With BEEF-vdW, we obtain for the gold boride AuB (I4/mmm, #139) a unit cell volume (Z = 4) of 118.8 Å³.
Calculations on IrTeBr (P3m1, #156) with r²SCAN+rVV10 yield a unit cell volume (Z = 1) of 77.23 Å³.
With LDA, we obtain for intermetallic TaRuCo2 (P4/mmm, #123) a unit cell volume of 48.92 Å³, a number of atoms in the cell of 4 and a volume per atom of 12.23 Å³.
Calculations on PdPt7GeSi7 (P1, #1) with PBEsol yield a unit cell volume (Z = 1) of 240.2 Å³ and a volume per atom of 15.01 Å³.